Computed values

Formula	Space group	System	Theory	Remark	Result
monoclinic Dy2OS2	P2_1/c	dysprosium interstitial	r2SCAN with HSE06 band edges	further charges may be stable	zero phonon line (hole capture at charge +2) 2.17 eV; relaxation energy (hole capture at charge +2) 0.39 eV; mean phonon energy (hole capture at charge +2) 31 meV; lower bound on the Huang Rhys factor (hole capture at charge +2) 12.6; classical barrier to nonradiative capture (hole capture at charge +2) 2.02 eV; emission peak if radiative (hole capture at charge +2) 1.78 eV
tetragonal Sr2ZnSi2O7	P-42_1m	zinc-on-strontium antisite defect	r2SCAN with HSE06 band edges	-	zero phonon line (hole capture at charge -1) 4.78 eV; relaxation energy (hole capture at charge -1) 1.76 eV; mean phonon energy (hole capture at charge -1) 41 meV; classical barrier to nonradiative capture (hole capture at charge -1) 1.30 eV; emission peak if radiative (hole capture at charge -1) 3.02 eV; emission width at 300 K (hole capture at charge -1) 0.78 eV
α-La2S3	-	magnesium incorporated on the lanthanum sublattice, site 4c at 0.26 0.25 0.96	r2SCAN+rVV10 with HSE06 band edges	-	zero phonon line (electron capture at charge 0) 0.97 eV; relaxation energy (electron capture at charge 0) 0.44 eV; mean phonon energy (electron capture at charge 0) 27 meV; lower bound on the Huang Rhys factor (electron capture at charge 0) 16.7; classical barrier to nonradiative capture (electron capture at charge 0) 0.16 eV; emission peak if radiative (electron capture at charge 0) 0.53 eV
orthorhombic Ba4PtTi2O10	Cmce	hydrogen interstitial defect	r2SCAN with HSE06 band edges	-	zero phonon line (hole capture at charge 0) 2.60 eV; relaxation energy (hole capture at charge 0) 1.37 eV; mean phonon energy (hole capture at charge 0) 53 meV; lower bound on the Huang Rhys factor (hole capture at charge 0) 25.7; classical barrier to nonradiative capture (hole capture at charge 0) 0.28 eV; emission peak if radiative (hole capture at charge 0) 1.23 eV
monoclinic Ba2B4Se13	P2_1/c	iodine incorporated on the selenium sublattice, site 4e at 0.46 0.23 0.94	r2SCAN with HSE06 band edges	-	zero phonon line (electron capture at charge 0) 1.28 eV; relaxation energy (electron capture at charge 0) 0.69 eV; mean phonon energy (electron capture at charge 0) 23 meV; lower bound on the Huang Rhys factor (electron capture at charge 0) 29.7; classical barrier to nonradiative capture (electron capture at charge 0) 0.13 eV; emission peak if radiative (electron capture at charge 0) 0.59 eV
Sr2GaTaO6	I4/m	Cr on Ta's site	r2SCAN with HSE06 band edges	-	zero phonon line (electron capture at charge -1) 3.04 eV; relaxation energy (electron capture at charge -1) 0.95 eV; mean phonon energy (electron capture at charge -1) 80 meV; lower bound on the Huang Rhys factor (electron capture at charge -1) 11.8; classical barrier to nonradiative capture (electron capture at charge -1) 1.15 eV; emission peak if radiative (electron capture at charge -1) 2.09 eV
rhombohedral Ba7Zr(BO3)6	R-3	nitrogen incorporated on the oxygen sublattice, site 18f at 0.04 0.15 0.38	r2SCAN with HSE06 band edges	-	zero phonon line (electron capture at charge 0) 3.62 eV; relaxation energy (electron capture at charge 0) 1.23 eV; mean phonon energy (electron capture at charge 0) 74 meV; lower bound on the Huang Rhys factor (electron capture at charge 0) 16.6; emission peak if radiative (electron capture at charge 0) 2.39 eV
wurtzite AlN	P63mc	interstitial O	HSE	-	zero phonon line (electron capture at charge +1) 4.49 eV; relaxation energy (electron capture at charge +1) 1.33 eV; mean phonon energy (electron capture at charge +1) 80 meV; lower bound on the Huang Rhys factor (electron capture at charge +1) 16.7; classical barrier to nonradiative capture (electron capture at charge +1) 1.89 eV; emission peak if radiative (electron capture at charge +1) 3.17 eV
trigonal SbI3	-	zirconium incorporated on the antimony sublattice	r2SCAN+rVV10 with HSE06 band edges	-	zero phonon line (hole capture at charge 0) 1.77 eV; relaxation energy (hole capture at charge 0) 0.28 eV; mean phonon energy (hole capture at charge 0) 15 meV; lower bound on the Huang Rhys factor (hole capture at charge 0) 19.4; classical barrier to nonradiative capture (hole capture at charge 0) 1.97 eV; emission peak if radiative (hole capture at charge 0) 1.49 eV
hexagonal Sc2O2S	P6_3/mmc	scandium interstitial	r2SCAN with HSE06 band edges	further charges may be stable	zero phonon line (hole capture at charge +1) 1.77 eV; relaxation energy (hole capture at charge +1) 0.48 eV; emission peak if radiative (hole capture at charge +1) 1.29 eV; emission width at 300 K (hole capture at charge +1) 0.43 eV
rhombohedral K2LiAlH6	R-3m	hydrogen vacancy, site 18h at 0.14 0.86 0.46	r2SCAN with HSE06 band edges	-	zero phonon line (hole capture at charge 0) 2.48 eV; relaxation energy (hole capture at charge 0) 1.02 eV; mean phonon energy (hole capture at charge 0) 106 meV; lower bound on the Huang Rhys factor (hole capture at charge 0) 9.6; classical barrier to nonradiative capture (hole capture at charge 0) 0.52 eV; emission peak if radiative (hole capture at charge 0) 1.46 eV
trigonal BaPdTeO6	P312	oxygen vacancy	r2SCAN with HSE06 band edges	-	zero phonon line (hole capture at charge 0) 1.68 eV
orthorhombic Cd4Te3Se	Pmm2	tellurium vacancy, site 1c at 0.5 0 0.26	r2SCAN+rVV10 with HSE06 band edges	further charges may be stable	zero phonon line (electron capture at charge +1) 1.13 eV; relaxation energy (electron capture at charge +1) 0.78 eV; mean phonon energy (electron capture at charge +1) 9 meV; lower bound on the Huang Rhys factor (electron capture at charge +1) 87.7; classical barrier to nonradiative capture (electron capture at charge +1) 0.04 eV
21R-SiC	R3m	nickel incorporated on the silicon sublattice, site 3a at 0 0 0.24	r2SCAN with HSE06 band edges	-	zero phonon line (hole capture at charge -1) 1.48 eV; relaxation energy (hole capture at charge -1) 0.25 eV; mean phonon energy (hole capture at charge -1) 88 meV; lower bound on the Huang Rhys factor (hole capture at charge -1) 2.8; classical barrier to nonradiative capture (hole capture at charge -1) 1.53 eV; emission peak if radiative (hole capture at charge -1) 1.23 eV
beta-Si3N4	P63/m	Al on Si's site	r2SCAN with HSE06 band edges	-	zero phonon line (electron capture at charge 0) 4.90 eV; mean phonon energy (electron capture at charge 0) 90 meV; emission peak if radiative (electron capture at charge 0) 4.14 eV
BaMg(CO3)2	R-3c	Ba on Mg's site	r2SCAN with HSE06 band edges	further charges may be stable	zero phonon line (electron capture at charge +1) 5.11 eV; relaxation energy (electron capture at charge +1) 1.24 eV; mean phonon energy (electron capture at charge +1) 74 meV; classical barrier to nonradiative capture (electron capture at charge +1) 3.00 eV; emission peak if radiative (electron capture at charge +1) 3.86 eV; emission width at 300 K (electron capture at charge +1) 0.76 eV
rhombohedral Sr6YAl(BO3)6	R-3	lithium incorporated on the strontium sublattice	r2SCAN with HSE06 band edges	further charges may be stable	zero phonon line (electron capture at charge 0) 5.13 eV; relaxation energy (electron capture at charge 0) 1.36 eV; mean phonon energy (electron capture at charge 0) 81 meV; lower bound on the Huang Rhys factor (electron capture at charge 0) 16.7; classical barrier to nonradiative capture (electron capture at charge 0) 2.63 eV; emission peak if radiative (electron capture at charge 0) 3.78 eV
orthorhombic BeGeN2	Pna2_1	beryllium vacancy	r2SCAN with HSE06 band edges	further charges may be stable	zero phonon line (electron capture at charge -1) 3.07 eV; relaxation energy (electron capture at charge -1) 0.62 eV; mean phonon energy (electron capture at charge -1) 79 meV; lower bound on the Huang Rhys factor (electron capture at charge -1) 7.9; classical barrier to nonradiative capture (electron capture at charge -1) 2.41 eV; emission peak if radiative (electron capture at charge -1) 2.45 eV
YOF	Pnma	O on F's site	r2SCAN with HSE06 band edges	-	zero phonon line (electron capture at charge 0) 5.35 eV; relaxation energy (electron capture at charge 0) 1.47 eV; mean phonon energy (electron capture at charge 0) 45 meV; lower bound on the Huang Rhys factor (electron capture at charge 0) 32.4; emission peak if radiative (electron capture at charge 0) 3.88 eV
Ba2TeSe2	I4/mmm	P on Se's site	r2SCAN+rVV10 with HSE06 band edges	-	zero phonon line (electron capture at charge 0) 1.20 eV; relaxation energy (electron capture at charge 0) 0.43 eV; mean phonon energy (electron capture at charge 0) 15 meV; lower bound on the Huang Rhys factor (electron capture at charge 0) 27.9; classical barrier to nonradiative capture (electron capture at charge 0) 0.35 eV; emission peak if radiative (electron capture at charge 0) 0.77 eV
orthorhombic Ba4MgSi2N6	Fddd	nitrogen vacancy, site 32h at 0.09 0.37 0.44	r2SCAN with HSE06 band edges	further charges may be stable	zero phonon line (electron capture at charge +2) 1.62 eV; relaxation energy (electron capture at charge +2) 0.70 eV; mean phonon energy (electron capture at charge +2) 55 meV; lower bound on the Huang Rhys factor (electron capture at charge +2) 12.7; classical barrier to nonradiative capture (electron capture at charge +2) 0.31 eV; emission peak if radiative (electron capture at charge +2) 0.93 eV
orthorhombic BaLaAgSe2S	Cmcm	nitrogen incorporated on the selenium sublattice	r2SCAN+rVV10 with HSE06 band edges	further charges may be stable	zero phonon line (electron capture at charge 0) 1.61 eV; relaxation energy (electron capture at charge 0) 0.44 eV; mean phonon energy (electron capture at charge 0) 27 meV; lower bound on the Huang Rhys factor (electron capture at charge 0) 16.0; classical barrier to nonradiative capture (electron capture at charge 0) 0.79 eV; emission peak if radiative (electron capture at charge 0) 1.17 eV
orthorhombic BaYCuTe2Se	Cmcm	tellurium vacancy	r2SCAN+rVV10 with HSE06 band edges	further charges may be stable	zero phonon line (hole capture at charge +1) 0.76 eV; relaxation energy (hole capture at charge +1) 0.55 eV; mean phonon energy (hole capture at charge +1) 13 meV; lower bound on the Huang Rhys factor (hole capture at charge +1) 41.1; classical barrier to nonradiative capture (hole capture at charge +1) 0.02 eV
rhombohedral ZnTiF6	R-3	hydrogen interstitial defect	r2SCAN with HSE06 band edges	-	zero phonon line (hole capture at charge 0) 5.39 eV; relaxation energy (hole capture at charge 0) 0.71 eV; mean phonon energy (hole capture at charge 0) 72 meV; lower bound on the Huang Rhys factor (hole capture at charge 0) 9.9; classical barrier to nonradiative capture (hole capture at charge 0) 7.72 eV; emission peak if radiative (hole capture at charge 0) 4.68 eV